| crystal | space group | case | functional | result | experiment |
|---|---|---|---|---|---|
| La₂MgPtO₆ | P2₁/c, No. 14 | H interstitial | HSE06 hybrid DFT | (+/−) transition level above the valence band 2.35 eV; (+/−) transition level below the conduction band 1.55 eV | - |
| Ba₃Pd₇Cu₂ | R-3m, No. 166 | - | r2SCAN meta-GGA | 5p-projected electron count per Ba site in the occupied bands 5.9; mean energy of the filled barium 5p states measured from the Fermi level -13.54 eV; 4d-projected electron count per Pd site in the occupied bands 9.5; mean energy of the filled palladium 4d states measured from the Fermi level -2.53 eV; 3d-projected electron count per Cu site in the occupied bands 9.8; mean energy of the filled copper 3d states measured from the Fermi level -2.27 eV | - |
| Hg₀.₆₂₅Mg₀.₃₇₅Se–Zn₀.₈₇₅Mg₀.₁₂₅Te heterointerface, (001) orientation, at the in-plane lattice constant of GaSb | - | - | HSE06 + spin-orbit coupling | CBO (second layer relative to the first layer) 1.606 eV; VBO (first layer relative to the second layer) -0.510 eV; calculated Eg(first layer) 0.922 eV; calculated Eg(second layer) 2.019 eV | - |
| Ba₂Ce₃O₈ | C2/m, No. 12 | - | r2SCAN meta-GGA | 5p-projected electron count per Ba site in the occupied bands 5.9; normalized first moment of the occupied Ba 5p projected density of states about the VBM -10.12 eV; 5d-projected electron count per Ce site in the occupied bands 1.4; normalized first moment of the occupied Ce 5d projected density of states about the VBM -1.80 eV; 4f-projected electron count per Ce site in the occupied bands 0.9; normalized first moment of the occupied Ce 4f projected density of states about the VBM -0.61 eV | - |
| barium metatantalate | P-31m, No. 162 | - | r2SCAN with HSE06 band edges | p-type Fermi-level pinning energy relative to the valence band maximum 1.36 eV | - |
| Sc₅Hf | C2/m, No. 12 | - | r2SCAN meta-GGA | DOS(EF) (with SOC) 1.28 per eV per atom; cohesive energy with SOC 4.24 eV/atom | - |
| barium cobaltite | C2, No. 5 | - | r2SCAN+U | electron effective mass 4.20 m_e | - |
| witherite (BaCO3) | Pnma | - | revTPSS | E_form -2.28 eV/atom | formation enthalpy = -1216.3 kJ/mol (witherite, 298 K) |
| Mg₂ZrZn | P4mm, No. 99 | - | r2SCAN meta-GGA | average volume per atom 20.1 Å³/atom | - |
| CaLa₂Te₃ | P-3m1, No. 164 | - | r2SCAN+rVV10 | elastic shear modulus 25.9 GPa; Young's modulus 66.7 GPa; Poisson's ratio ν 0.29; D_calc 5.85 g/cc; bulk modulus −V(∂P/∂V) 51.9 GPa; elastic anisotropy index Aᵁ 2.7 | - |
| Zn3W2TeO12 | P2/c | - | HSE06 hybrid DFT | D_calc 7.34 g/cc; formation energy with respect to competing phases 13 meV per atom | - |
| CuPaSn₂S₅ | Cmc2₁, No. 36 | - | r2SCAN+rVV10 | average volume per atom 23.5 Å³/atom | - |